Simulation summary

r²SCAN run on AgPd2Te3 [P-3m1, trigonal] finished: unscreened plasma energy of free electrons = 1.74 eV, least unscreened plasma energy over polarisations = 1.11 eV, lowest plasmon = 15.59 eV, plasmonic quality −ε1/ε2 at 633 nm = 0.19, sunlight absorbed by an opaque piece = 41 %, daylight through a 10 nm film = 20 %
r²SCAN run on Ag3In2La [C2/m, monoclinic] finished: unscreened plasma energy of free electrons = 3.35 eV, least unscreened plasma energy over polarisations = 2.75 eV, lowest plasmon = 10.80 eV, plasmonic quality −ε1/ε2 at 633 nm = 0.42, sunlight absorbed by an opaque piece = 37 %, daylight through a 10 nm film = 24 %
r²SCAN run on InSZr3 [C2/m, monoclinic] finished: unscreened plasma energy of free electrons = 3.11 eV, least unscreened plasma energy over polarisations = 1.76 eV, lowest plasmon = 16.70 eV, sunlight absorbed by an opaque piece = 47 %, daylight through a 10 nm film = 26 %, width of hyperbolic range = 0.00 eV
r²SCAN run on Ca2Ga3Al2 [C2/m] finished: unscreened plasma energy of free electrons = 4.53 eV, least unscreened plasma energy over polarisations = 3.05 eV, lowest plasmon = 13.06 eV, plasmonic quality −ε1/ε2 at 633 nm = 0.02, sunlight absorbed by an opaque piece = 38 %, daylight through a 10 nm film = 17 %
r²SCAN run on Au3PtSc4 [Pmmm, orthorhombic] finished: unscreened plasma energy of free electrons = 5.64 eV, least unscreened plasma energy over polarisations = 5.45 eV, lowest plasmon = 11.97 eV, plasmonic quality −ε1/ε2 at 633 nm = 0.76, sunlight absorbed by an opaque piece = 39 %, daylight through a 10 nm film = 62 %
r2SCAN+rVV10 run on Bi3PY4 [Cmmm, orthorhombic] finished: unscreened plasma energy of free electrons = 2.09 eV, least unscreened plasma energy over polarisations = 1.96 eV, lowest plasmon = 15.00 eV, sunlight absorbed by an opaque piece = 60 %, daylight through a 10 nm film = 40 %, width of hyperbolic range = 0.00 eV
r²SCAN run on B2PdRh3 [Pm, monoclinic] finished: unscreened plasma energy of free electrons = 4.11 eV, least unscreened plasma energy over polarisations = 3.59 eV, lowest plasmon = 20.50 eV, plasmonic quality −ε1/ε2 at 633 nm = 0.22, sunlight absorbed by an opaque piece = 40 %, daylight through a 10 nm film = 27 %
r2SCAN+rVV10 run on AgCu2GaTe4 [I-42m, tetragonal] finished: unscreened plasma energy of free electrons = 3.57 eV, least unscreened plasma energy over polarisations = 3.52 eV, lowest plasmon = 1.82 eV, width of clear window above plasmon = 0.00 eV, sunlight absorbed by an opaque piece = 55 %, daylight through a 10 nm film = 83 %
r²SCAN run on AgLa4Ni2 [Cmcm, orthorhombic] finished: unscreened plasma energy of free electrons = 2.44 eV, least unscreened plasma energy over polarisations = 1.97 eV, lowest plasmon = 11.20 eV, plasmonic quality −ε1/ε2 at 633 nm = 0.41, sunlight absorbed by an opaque piece = 37 %, daylight through a 10 nm film = 33 %
r²SCAN run on AgAu4Ca2Ga3 [P-4m2, tetragonal] finished: unscreened plasma energy of free electrons = 5.60 eV, least unscreened plasma energy over polarisations = 4.70 eV, lowest plasmon = 10.82 eV, plasmonic quality −ε1/ε2 at 633 nm = 1.3, sunlight absorbed by an opaque piece = 26 %, daylight through a 10 nm film = 36 %
r²SCAN run on AsMnRu [P-62m, hexagonal] finished: unscreened plasma energy of free electrons = 2.90 eV, least unscreened plasma energy over polarisations = 2.10 eV, lowest plasmon = 21.60 eV, sunlight absorbed by an opaque piece = 48 %, daylight through a 10 nm film = 20 %, width of hyperbolic range = 0.07 eV
r²SCAN run on SrCu2Al [P63/mmc] finished: unscreened plasma energy of free electrons = 5.71 eV, least unscreened plasma energy over polarisations = 2.77 eV, lowest plasmon = 3.18 eV, width of clear window above plasmon = 0.00 eV, plasmonic quality −ε1/ε2 at 633 nm = 1.0, sunlight absorbed by an opaque piece = 33 %